Na2BaMnI6 (R3) / r²SCAN+U+rVV10 / total spin moment per formula unit 0.00 μB
double perovskite LiLa2NbO6 / r²SCAN / total spin moment per formula unit 0.00 μB
SrLa2Mn6Ge6 (I4/mmm) / r²SCAN / total spin moment per formula unit 0.00 μB
HfMnIrRh (F-43m) / GGA-PBEsol / total spin moment per formula unit 4.78 μB
InOCl (Pmmn) / vdW-DF-cx / total spin moment per formula unit 0.00 μB
Li2Ge2O5 (Ccc2) / r²SCAN / total spin moment per formula unit 0.00 μB
Mn2Pt3Ni3 (P4mm) / GGA-PBEsol (remark: another spin order may be lower) / total spin moment per formula unit 9.17 μB
cubic CsMnF3 (Pm-3m) / SCAN / total spin moment per formula unit 0.00 μB
TiNF (I41md) / r²SCAN+rVV10 / total spin moment per formula unit 0.00 μB
Sr3Ca3P4 (P3m1) / LAK / total spin moment per formula unit 0.00 μB
CuMgFeO3 (P4/nmm) / r²SCAN+U / total spin moment per formula unit 0.00 μB
CoZn3 (P63/mmc) / r²SCAN / total spin moment per formula unit 0.00 μB